Computed values

Calculations on Hf4VC2N3 (No. 107) with PBEsol yield a volume of the conventional unit cell of 223.3 Å³ and a number of formula units Z of 2.
With r2SCAN, we obtain for Y2Zn5Sn (No. 63) a unit cell volume of 621.1 Å³ and a number of atoms in the cell of 32.
With rSCAN, we obtain for VN (No. 194) a conventional cell volume of 34.38 Å³ and a number of formula units Z of 2.
Calculations on ScHf2C3 (No. 164) with SevenNet-0 (machine-learned potential) yield a unit cell volume (6 atoms) of 76.52 Å³.
With r2SCAN, we obtain for Zr3Ni2 (No. 127) a unit cell volume (10 atoms) of 177.6 Å³.
With PBEsol, we obtain for YInCu2Sn2S6 (No. 5) a unit cell volume of 487.1 Å³ and a number of formula units Z of 2.
Calculations on Pt2Co2SiGe3 (Pm) with PBEsol yield a unit cell volume of 113.8 Å³ and a number of formula units Z of 1.
Calculations on Li2CrBr5 (No. 8) with MACE-MPA-0 (machine-learned potential) yield a conventional cell volume of 465.4 Å³ and a number of formula units Z of 2.